First-principles data

compound & space group & functional & remark & cell volume (Z = 2) [Å³] & volume per atom [Å³] \\
\hline
IrMn & Pmma & PET-OMAD-S (machine-learned potential) & not the ground state & 48.82 & 12.20 \\